Computed values

r2SCAN+rVV10 gives trigonal Hg2GeBi4 (P3m1) a magnetic moment of 0.00 μB per formula unit.

r2SCAN predicts that rhombohedral U2Y3K4S10 (R-3m) (remark: the magnetic order is undecided) has a magnetic moment of 5.00 μB per formula unit.

r2SCAN predicts that PrLuO3 (Pnma) (remark: 4f moments left out) has a magnetic moment of 0.00 μB per formula unit.

r2SCAN predicts that cubic AuNi3O (Pm-3m) has a magnetic moment of 0.00 μB per formula unit.

r2SCAN+U predicts that orthorhombic ScNiAg2F7 (Imm2) has a magnetic moment of 0.00 μB per formula unit.

r2SCAN predicts that tetragonal Sn2ThO4 (I4/mmm) has a magnetic moment of 0.00 μB per formula unit.

HSE06 gives monoclinic Ca2Ge3O8 (C2/m) a magnetic moment of 0.00 μB per formula unit.

r2SCANh predicts that monoclinic HfLu2CaO6 (P21) has a magnetic moment of 0.00 μB per formula unit.

LDA gives bracewellite (HCrO2) a magnetic moment of 0.00 μB per formula unit.

PBEsol gives hexagonal Sn6Mn6Mg (P6/mmm) (remark: other calculations of this phase find no net moment) a magnetic moment of 13.25 μB per formula unit.

PBEsol predicts that orthorhombic Zn3Fe3Mn2 (Pmmm) (remark: another spin order may be lower) has a magnetic moment of 11.74 μB per formula unit.

r2SCAN predicts that orthorhombic La2GeSi (Pmc21) has a magnetic moment of 0.00 μB per formula unit.

r2SCAN+rVV10 predicts that triclinic SnHg2Ag3CsAs4Se12 (P1) has a magnetic moment of 0.00 μB per formula unit.

r2SCAN predicts that Ca9Fe2N8 (C2/m) has a magnetic moment of 0.00 μB per formula unit.

r2SCAN+rVV10 predicts that tetragonal CdAsP (P4322) has a magnetic moment of 0.00 μB per formula unit.

r2SCAN+rVV10 predicts that monoclinic WYO3N (Pc) has a magnetic moment of 0.00 μB per formula unit.